Simulation summary

| Formula | Symmetry | Functional | Remark | Maximum zone-center phonon frequency (no LO-TO splitting) [cm-1] |
|---|---|---|---|---|
| MoTe4Br | P-1 | r2SCAN+rVV10 | without LO-TO splitting | 280 |